Calculations on Ni2RhPd2 (R-3m, no. 166) with r2SCAN meta-GGA yield a bulk modulus K of 197 GPa.